DFT results

* GaMn$_4$Ge$_3$ (space group R3): PBEsol calculated band-gap energy 0.0 eV
* VTl$_4$Se$_4$ (space group I$\bar{4}$2m): r2SCAN+rVV10 ρλ along the worst axis 154 ×10⁻¹⁶ Ω m², current spin polarisation P 100 %
* Ni$_4$Zr$_2$HfSb$_4$ (space group I$\bar{4}$2m), at 600 K: r²SCAN phonon frequency below which 50% of the heat is carried 56 cm-1, phonon frequency below which 90% of the heat is carried 145 cm-1
* Zn$_2$SrBa$_2$ (space group Cmmm): r²SCAN cohesive energy 1.88 eV atom⁻¹, theoretical density 3.92 g/cm³
* Ga$_2$FeZr$_6$ (space group P$\bar{6}$2m), (11$\bar{2}$0) facet, Zr-terminated, with 2 Zr beneath: r²SCAN work function Φ 3.6 eV
* VNb$_3$S$_6$ (space group P6$_3$22): r2SCAN with spin–orbit coupling m$_{orb}$(V) for M ∥ c -0.023 μB, orbital contribution to the V magnetic moment with spins oriented along the a axis -0.018 μB
* ZrHfCa$_2$SbP$_3$ (space group Pm), at 1 GPa: r²SCAN lowest optical phonon frequency at Γ (imaginary shown as negative) 82.79 cm-1
* K$_{2}$ZnSiSe$_{4}$ (space group Fddd, No. 70), at T = 300 K: r2SCAN+rVV10 phonon frequency below which 50% of the heat is carried 37 cm-1, phonon frequency below which 90% of the heat is carried 144 cm-1
* Rh3Al4 (space group R-3m): r2SCAN+D4 mean atomic volume 14 A^3/atom
* TlPd$_5$As (space group P4/mmm): PBEsol with spin–orbit coupling room-temperature resistivity 13 μΩ·cm
* diarsenic pentasulfide (As$_2$S$_5$) (space group P2$_1$/c), (011) facet: r2SCAN+rVV10 γ$_{surf}$ 0.1 J/m²
* FeBa$_{12}$Si$_3$S$_{20}$ (space group Pm): r2SCAN+rVV10 ΔH$_f$ -2.0 eV atom⁻¹
* rhombohedral lithium cobalt oxide (10$\bar{1}$4) covered by cubic potassium nickel trifluoride (100): r2SCAN+rVV10 with HSE06 band edges valence-band offset (KNiF$_3$ minus LiCoO$_2$) -1.53 eV, conduction-band offset (KNiF$_3$ minus LiCoO$_2$) 0.47 eV
* CaCuO2 (space group Cmmm), +1.5% uniaxial strain along [001], other dimensions held: SevenNet-l3i5 (machine-learned potential) strain energy 1.454 meV/atom, tension-positive uniaxial stress 2.537 GPa
* LaCO (space group C2/m), electrons: HSE06 with spin–orbit coupling S (300 K, doping 1e+18 cm⁻³) -632 μV/K, S (300 K, doping 1e+19 cm⁻³) -434 μV/K, S (300 K, doping 1e+20 cm⁻³) -240 μV/K, S (300 K, doping 1e+21 cm⁻³) -70 μV/K
* C$_{10}$H$_8$Cl$_2$N$_2$OPb (space group C2): r2SCAN+rVV10 average Bader charge of N -1.03 e, average Bader charge of H 0.11 e, average Bader charge of Pb 1.35 e, average Bader charge of C 0.19 e, average Bader charge of O -0.67 e, average Bader charge of Cl -0.71 e
* calcium diazide (Ca(N$_3$)$_2$) (space group Fddd): r²SCAN rate of change of the band gap with pressure 26.4 meV/GPa, calculated V(dE_g/dV) -1.28 eV, calculated slope of the minimum direct gap vs. ln(V/V$_0$) -1.28 eV, bulk modulus B 48.5 GPa; vs experiment: bulk modulus 31 GPa
* GdBr₂F (space group P6₃/mmc, no. 194): r2SCAN+rVV10 magnetic moment on the gadolinium atom 6.88 μB
* Mg4PdAl (space group I422): r²SCAN average QTAIM atomic volume of Mg 10.3 Å^3, average QTAIM atomic volume of Pd 42.2 Å^3, average QTAIM atomic volume of Al 33.8 Å^3
* C$_8$H$_{10}$Cl$_2$N$_6$Zn (space group C2/c): r2SCAN+rVV10 ΔH$_f$ -0.2 eV atom⁻¹
* La5B2N4O2 (space group P-1), neutral La vacancy (6-fold site), 26-atom cell, from the pure elements: MACE-MPA-0 (machine-learned potential) formation energy E$_f$ 2.4 eV
* Li3TeF (space group Pm-3m): HSE06 calculated E$_g$^dir 3.59 eV, theoretical density 3.79 g/cm³, E$_{hull}$ (compound itself excluded from the hull) 69 meV/atom
* ZB indium monoarsenide: r²SCAN electron-phonon coupling strength calculated with r2SCAN at a hole concentration of 0.1 per atom 0.27, ω$_{log}$ (r2SCAN, 0.1 holes/atom) 11.0 meV, r2SCAN-based critical temperature for superconductivity in anisotropic theory under p-type doping of 0.1 holes per atom 0.0 K, superconducting critical temperature T$_c$ at a hole concentration of 0.1 per atom in r2SCAN 0.0 K
* NiGeS$_3$ (space group C2/m), holes: r2SCAN with spin–orbit coupling (remark: The undoped crystal's own electrons and holes change the coefficient by 10 μV/K or more up to 10¹⁹ per cm³ at 900 K, and the second set's often at heavier doping and lower temperature too. Those values, of which some even have their sign reversed, hang on the gap, and on giving electrons and holes the same relaxation time. r2SCAN usually makes a gap too narrow) S (900 K, doping 1e+18 cm⁻³) -251 μV/K, S (900 K, doping 1e+19 cm⁻³) 502 μV/K, S (900 K, doping 1e+20 cm⁻³) 399 μV/K, S (900 K, doping 1e+21 cm⁻³) 205 μV/K